Simulation summary

crystal	symmetry	theory	result
Ba2SiTe4	P2_1/m, No. 11	r2SCAN meta-GGA	cell volume 535.8 Å³; number of atoms in the cell 14
fluorite-type LuH2	-	LAK	cell volume 128.3 Å³; number of formula units Z 4; volume per atom 10.69 Å³